Crystal  Space group  Case  Method  Remark  Result
cubic CoMn  Pm$\bar{3}$m  -  DFT (PBEsol)  -  volume 11 Å³/atom
cubic AlCuRh$_{2}$  Fm$\bar{3}$m  -  r2SCAN meta-GGA  -  unscreened plasma energy of free electrons 6.01 eV; lowest plasmon 19.27 eV; plasmonic quality −ε1/ε2 at 633 nm 0.14; sunlight absorbed by an opaque piece 37 %; daylight through a 10 nm film 25 %; mean interband ε2 from 800 to 2500 nm 26
cubic Cd$_{7}$Pd$_{3}$  Im$\bar{3}$m  -  SevenNet-l3i5 (machine-learned potential)  -  volume 22 Å³/atom
monoclinic AlFrSe$_{2}$  C2/c  -  HSE06 hybrid DFT  -  theoretical band gap 3.6 eV
cubic VNa$_{3}$Te$_{4}$  I$\bar{4}$3m  -  PBEsol+DMFT  -  largest lasting moment of a d shell in the paramagnet 0.096 μB; largest instantaneous moment of a d shell 1.822 μB
tetragonal HgNaSbTe$_{4}$  I$\bar{4}$  -  GAM  doubtful  mean electronic relative permittivity 8.367; long-wavelength refractive index (mean over directions) 2.893
monoclinic Mn$_{4}$Sr$_{7}$O$_{15}$  P2$_{1}$/c  at a temperature of 300 K  r2SCAN+U  -  lattice thermal conductivity 1.7 W/(m K); isotopically pure lattice thermal conductivity 1.7 W/(m K); lattice thermal conductivity in 100 nm grains 1.5 W/(m K); lattice thermal diffusivity 0.67 mm²/s; isochoric heat capacity 2.52 MJ/(m³ K); heat capacity weighted anharmonic linewidth percent of frequency 2.7
triclinic Re$_{3}$TlSe$_{4}$Cl$_{2}$  P$\bar{1}$  -  r2SCAN+rVV10  -  electrons per atom (filled shells, Tl 6s) 1.9; band centre from the valence band top (filled shells, Tl 6s) -4.42 eV; electrons per atom (filled shells, Tl 6p) 0.8; electrons per atom (filled shells, Re 5d) 5.6; band centre from the valence band top (filled shells, Re 5d) -2.95 eV; electrons per atom (filled shells, Se 4p) 4.3
BaPtGe  Pnma  -  r2SCAN meta-GGA  -  electrons per atom (filled shells, Ge 4p) 3.3; band centre from the Fermi level (filled shells, Ge 4p) -2.47 eV
triclinic C$_{16}$H$_{10}$CdN$_{6}$S$_{2}$  P$\bar{1}$  -  r2SCAN+rVV10  -  field gradient Vzz (Cd) 8.62 ×10²¹ V/m²; field gradient's asymmetry (Cd) 0.17; field gradient Vzz (S) 21.3 ×10²¹ V/m²; field gradient's asymmetry (S) 0.21; quadrupole coupling size (S) 35.7 MHz; highest NQR line (S) 18.0 MHz
orthorhombic Cd$_{5}$FeZr$_{6}$  Immm  at the lattice parameters of Zr$_{6}$FeZn$_{5}$  r2SCAN meta-GGA  -  theoretical band gap 0.0 eV
tetragonal VKCl$_{6}$  I$\bar{4}$  (123) facet  r2SCAN+rVV10  -  surface energy 0.1 J/m2